crystal, system, method, "Seebeck coefficient (1e+18 cm⁻³ doping, 900 K) [uV/K]", "Seebeck coefficient (1e+19 cm⁻³ doping, 900 K) [uV/K]", "Seebeck coefficient (1e+20 cm⁻³ doping, 900 K) [uV/K]", "Seebeck coefficient (1e+21 cm⁻³ doping, 900 K) [uV/K]"
gunningite (ZnSO4·H2O), valence-band holes, HSE06+SOC, 812, 614, 416, 226